Q: What does rev-vdW-DF2 give for Sb3InTe6 (#160)?
A: The volume per atom is 32.2 A^3/atom.

Task: estimate the HSE06 result for a N vacancy defect (Vac_N) in a-O-Si-N (36.4 at.% Si and 18.2 at.% N, balance O) (⟨…⟩ over sites) (remark: this method missed its lab check in oxides; a learned potential made the glass; HSE06 spreads holes too much in silica; only 2 of 6 sites gave a value).
Answer: vertical charge transition level above the VBM, charge +1 to 0 4.88 eV and vertical defect level below E_c, charge state +1 to 0 0.76 eV